Task: estimate the MACE-MPA-0 (machine-learned potential) result for Fe3B (Pnma).
Answer: unit cell volume (16 atoms) 156.3 Å³ and volume per atom 9.769 Å³

Q: What does GGA-PBEsol give for BaCsNa₄ (P6̄m2)?
A: The unit cell volume is 569.7 Å³ and the number of formula units Z is 2.

Task: estimate the r2SCAN+rVV10 result for InN₂Sc (R3m).
Answer: unit cell volume (hexagonal axes) 179.6 Å³, number of formula units Z 3 and volume per atom 14.97 Å³

Task: estimate the r2SCAN+U result for pyroxmangite (manganese metasilicate).
Answer: unit cell volume 811.3 Å³ and number of formula units Z 14